First-principles data

Task: estimate the SevenNet-0 (machine-learned potential) result for YCuP [P-6m2].
Answer: unit cell volume 53.35 Å³ and number of formula units Z 1

Task: estimate the hybrid DFT (HSE06) result for Fe2O(PO4) [C2/c].
Answer: unit cell volume (Z = 4) 357.8 Å³ and volume per atom 11.18 Å³

Q: What does PET-OMAD-S (machine-learned potential) give for AlB3P2As2 [R3m]?
A: The conventional cell volume (hexagonal axes, Z = 3) is 350.9 Å³ and the volume per atom is 14.62 Å³.

Q: What does PET-OMat-S (machine-learned potential) give for wurtzite MgTe?
A: The unit-cell volume (4 atoms) is 138.1 Å³.

Task: estimate the DFT (r2SCAN) result for TlAuS2 [I-42d, No. 122].
Answer: unit-cell volume 408.6 Å³, number of formula units Z 4 and volume per atom 25.54 Å³

Task: estimate the DFT (PBE) result for Dy11Fe4Tl4In5 [Cmmm, No. 65].
Answer: unit cell volume (48 atoms) 1160 Å³

Task: estimate the rev-vdW-DF2 result for Bi2Se3 [C2/m, No. 12].
Answer: unit cell volume 290.4 Å³ and number of atoms in the cell 10

Q: What does rev-vdW-DF2 give for KAuS [Cmcm, No. 63]?
A: The cell volume (Z = 4) is 325.2 Å³.

Task: estimate the DFT (PBEsol) result for W3Si2Ge4 [Fmm2].
Answer: unit-cell volume 519.3 Å³ and number of formula units Z 4

Q: What does GFN1-xTB (tight binding) give for GaAlAsP [I212121]?
A: The volume of the unit cell is 355.2 Å³ and the number of atoms in the cell is 16.

Q: What does DFT (r2SCAN) give for Nb3Sn [Pm-3m, No. 221]?
A: The volume of the unit cell (4 atoms) is 74.71 Å³.

Task: estimate the DFT (r2SCAN) result for Ca2MgAl3Si3P [Pm, No. 6].
Answer: volume of the conventional unit cell (Z = 1) 212.8 Å³

Q: What does DFT (PBEsol) give for CsBaNb2S6 [Cm, No. 8]?
A: The cell volume (40 atoms) is 962.4 Å³.

Task: estimate the PET-OMAD-S (machine-learned potential) result for TiO2 [Fd-3m, No. 227].
Answer: cell volume (Z = 8) 578.1 Å³

Q: What does OFR2 give for TmPt3 [Pm-3m]?
A: The unit-cell volume is 65.76 Å³, the number of atoms in the cell is 4 and the volume per atom is 16.44 Å³.

Task: estimate the DFT (r2SCAN) result for enargite-type Cu3PS4.
Answer: unit cell volume (16 atoms) 274.2 Å³

Q: What does DFT (PBE) give for LiCoF4 [I41/amd, No. 141]?
A: The unit cell volume is 309.1 Å³, the number of atoms in the cell is 24 and the volume per atom is 12.88 Å³.

Task: estimate the DFT (PBEsol) result for HfNi7 [P-6m2].
Answer: unit cell volume 91.34 Å³, number of formula units Z 1 and volume per atom 11.42 Å³

Q: What does DFT (PBEsol) give for Cd7MgSe8 [P3m1]?
A: The unit-cell volume is 447.9 Å³ and the number of atoms in the cell is 16.

Q: What does DFT (r2SCAN) give for Li2Zn3P2H2 [P3m1, No. 156]?
A: The unit cell volume is 1244 Å³ and the number of atoms in the cell is 72.

Task: estimate the r2SCAN+rVV10 result for LiSr2SiCl [P63/mmc, No. 194].
Answer: unit-cell volume 267.8 Å³ and number of atoms in the cell 10

Q: What does r2SCAN+D3(BJ) give for Hf2V3Pt [R-3m, No. 166]?
A: The cell volume V (hexagonal axes, Z = 3) is 288.2 Å³.

Q: What does PET-OMat-S (machine-learned potential) give for Mn2IrCo2CuAl2 [P-4m2]?
A: The volume of the conventional unit cell (Z = 1) is 100.1 Å³.

Task: estimate the PET-OMat-S (machine-learned potential) result for Ga4As2BiP [I-4, No. 82].
Answer: conventional cell volume (Z = 2) 402.9 Å³

Q: What does SevenNet-l3i5 (machine-learned potential) give for KAgBa2Sb2 [P-6m2]?
A: The cell volume V is 445.5 Å³ and the number of formula units Z is 2.

Q: What does r2SCAN+rVV10 give for C8H26Br6O4S4Te [P-1, No. 2]?
A: The cell volume is 624.8 Å³ and the number of atoms in the cell is 49.

Task: estimate the r2SCAN+D3(BJ) result for InBSb2 [P-4m2, No. 115].
Answer: unit cell volume 102.3 Å³ and number of atoms in the cell 4

Task: estimate the MACE-MPA-0 (machine-learned potential) result for ZrGeO4 [Cmmm, No. 65].
Answer: conventional cell volume (Z = 2) 138.4 Å³ and volume per atom 11.53 Å³

Q: What does MACE-MPA-0+D3(BJ) (machine-learned potential) give for Lu3NbO7 [Cmcm, No. 63]?
A: The unit cell volume is 549.0 Å³, the number of atoms in the cell is 44 and the volume per atom is 12.48 Å³.

Task: estimate the r2SCAN+U result for Ba2FeO4 [P21/c, No. 14].
Answer: volume of the unit cell 476.0 Å³ and number of atoms in the cell 28

Task: estimate the DFT (r2SCAN) result for GaAl2InAs2PSb [Pm].
Answer: cell volume V 201.0 Å³ and number of formula units Z 1

Q: What does DFT (PBEsol) give for LuTaO4 [Immm, No. 71]?
A: The volume of the conventional unit cell (Z = 8) is 612.0 Å³.